Computed values

Pb2SiGe2 (space group R3m, #160)
functional: DFT (PBEsol)
unit cell volume (hexagonal axes): 834.0 Å³
number of formula units Z: 6

zinc beryllium telluride (ZnBeTe2) (space group I-42d, #122)
functional: HSE06+D3
volume of the unit cell (16 atoms): 386.7 Å³

magnesium lead sulfide (Mg2Pb3S5) (space group R-3m, #166)
functional: r2SCAN meta-GGA
volume of the conventional unit cell (hexagonal axes): 688.4 Å³
number of atoms in the cell: 30

Y4SnSeS2 (space group P2/m)
functional: r2SCAN meta-GGA
unit cell volume (Z = 1): 192.7 Å³

W2CGe (space group R-3m)
functional: r2SCAN meta-GGA
volume of the conventional unit cell (hexagonal axes, Z = 3): 161.6 Å³

inverse trirutile Cr2TeO6
functional: HSE06 hybrid DFT
unit cell volume: 186.1 Å³
number of formula units Z: 2

InGaAl2N3Sb (space group Pm, #6)
functional: DFT (PBEsol)
cell volume V (8 atoms): 134.2 Å³

YRh (space group P63/mmc)
functional: optPBE-vdW
volume of the conventional unit cell: 90.19 Å³
number of atoms in the cell: 4

manganese sulfide (MnS2) (space group Fd-3m, #227)
functional: SevenNet-0 (machine-learned potential)
cell volume V (48 atoms): 904.9 Å³

Ca-Mg-Al compound Ca5Mg4Al (space group P4/mmm, #123)
functional: r2SCAN meta-GGA
unit-cell volume: 300.5 Å³
number of formula units Z: 1

Mg-Ir-Zn compound Mg2Ir2Zn3 (space group C2/m, #12)
functional: r2SCAN meta-GGA
unit cell volume: 224.3 Å³
number of atoms in the cell: 14

cubic SrVO3 (space group Pm-3m)
functional: r2SCAN meta-GGA
cell volume V: 56.65 Å³
number of atoms in the cell: 5

LaSbO4 (space group C2/c, #15)
functional: r2SCAN meta-GGA
conventional cell volume (Z = 4): 321.4 Å³

Na2SrSnBr6 (space group R3)
functional: r2SCAN meta-GGA
conventional cell volume (hexagonal axes): 997.0 Å³
number of formula units Z: 3

calcium manganese bismuth telluride (Ca3Mn2Bi2Te2) (space group R-3m, #166)
functional: r2SCAN meta-GGA
unit cell volume (hexagonal axes, Z = 3): 813.8 Å³

lead tin telluride (PbSnTe2) (space group R-3m, #166)
functional: DFT (PBE)
conventional cell volume (hexagonal axes, 12 atoms): 415.8 Å³
volume per atom: 34.65 Å³

indium gallium nitride (In3GaN4) (space group P3m1, #156)
functional: GFN1-xTB (tight binding)
cell volume V: 129.0 Å³
number of atoms in the cell: 8

Ce-Mg-Pt compound CeMgPt (space group P-62m, #189)
functional: r2SCAN+rVV10
conventional cell volume (Z = 3): 201.5 Å³
volume per atom: 22.39 Å³

HfTaNb2C4 (space group R3m)
functional: r2SCAN meta-GGA
unit cell volume (hexagonal axes, Z = 3): 275.8 Å³

FePd6Ru (space group P4/mmm)
functional: DFT (PBEsol)
remark: doubtful
volume of the conventional unit cell: 113.5 Å³
number of atoms in the cell: 8

siderite (FeCO3) (space group R-3c)
functional: DFT (PBEsol)
volume of the unit cell (hexagonal axes): 281.8 Å³
number of atoms in the cell: 30

TlAsTeO6 (space group P-31c)
functional: r2SCAN meta-GGA
volume of the unit cell: 278.8 Å³
number of atoms in the cell: 18

Mg-La-Pt-Au compound MgLaPtAu (space group R3m, #160)
functional: WC
cell volume (hexagonal axes, Z = 3): 261.9 Å³
volume per atom: 21.82 Å³

NbOF2 (space group C2)
functional: r2SCAN meta-GGA
unit cell volume: 215.0 Å³
number of formula units Z: 4

Mg3Zn2Se5 (space group Immm)
functional: DFT (PBEsol)
cell volume V (20 atoms): 390.0 Å³
volume per atom: 19.50 Å³

Sc-Pt-Ga compound ScPt2Ga (space group P4/mmm, #123)
functional: DFT (PBEsol)
unit-cell volume: 63.87 Å³
number of atoms in the cell: 4

Rh-Pt-Au-Zn compound Rh3Pt3Au2Zn4 (space group I4/mmm, #139)
functional: DFT (PBEsol)
unit-cell volume (Z = 2): 341.6 Å³

MgAg2SiTe4 (space group Aem2)
functional: SevenNet-0 (machine-learned potential)
conventional cell volume: 1034 Å³
number of atoms in the cell: 32

TiSO4 (space group P-42m, #111)
functional: r2SCAN+U+rVV10
volume of the unit cell (48 atoms): 713.3 Å³

Na-Ca-Pt-In compound NaCaPt2In (space group Imm2, #44)
functional: r2SCAN meta-GGA
unit-cell volume: 219.1 Å³
number of formula units Z: 2
volume per atom: 21.91 Å³

Hf12Te3S (space group P1, #1)
functional: optPBE-vdW
volume of the conventional unit cell: 346.3 Å³
number of atoms in the cell: 16
volume per atom: 21.64 Å³

Ca-Mg-Pt compound CaMg9Pt2 (space group I4_1/amd, #141)
functional: r2SCAN meta-GGA
conventional cell volume: 1027 Å³
number of atoms in the cell: 48